Simulation summary

| crystal | functional | unit cell volume (4 atoms) [Å³] |
|---|---|---|
| L12 Ni3In | DFT (PBEsol) | 49.92 |